Calculated properties

| crystal | space group | theory | index of refraction along b at a wavelength of 589 nm | 589 nm refractive index for polarization 23° off the c-axis | refractive index at 589 nm for light polarized at 19° to a |
|---|---|---|---|---|---|
| Mn4SiO4(TeO3)Cl2 | P21/m, monoclinic | r2SCAN+U+rVV10 shifted to the HSE06 gap | 1.92 | 1.93 | 2.01 |